## TiOCl (Pmmn, #59)
DFT (r2SCAN) results
cell volume V (Z = 2): 105.8 Å³

## Ta5B4C (Pmmn)
DFT (PBE) results
volume of the unit cell: 227.8 Å³
number of atoms in the cell: 20

## In2SnGeTe4 (P2/m)
DFT (r2SCAN) results
unit cell volume: 238.8 Å³
number of atoms in the cell: 8

## Au$_2$Ag$_3$Sr (P4/nmm, #129)
r²SCAN+rVV10 results
unit-cell volume (Z = 2): 271.0 Å³
volume per atom: 22.58 Å³